Simulation summary

When a defect pair of chlorine on the oxygen site and silicon on the aluminum site in α-Al₂O₃ in #167 is calculated with hybrid DFT (HSE06) (remark: shallow levels aren't counted), the highest stable q is 2 e.
We ran hybrid DFT (HSE06) on a defect pair of carbon on the silicon site and an oxygen interstitial in low quartz (SiO₂) (remark: the host may rearrange around C_Si–O_i(+2); shallow levels aren't counted) and found that its highest stable q is 2 e.
We ran hybrid DFT (HSE06) on a defect pair of nitrogen on the oxygen site and an oxygen vacancy in alpha-SnO in #129 (remark: shallow levels aren't counted) and found that its highest stable q is 1 e and its minimum stable defect charge q is -1 e.
We ran hybrid DFT (HSE06) on a defect pair of carbon on the oxygen site and carbon on the oxygen site in beta-Ga₂O₃ in #12 (remark: C_O–C_O(+6) may not be converged; the host may rearrange around C_O–C_O(+6); shallow levels aren't counted) and found that its highest stable q is 6 e.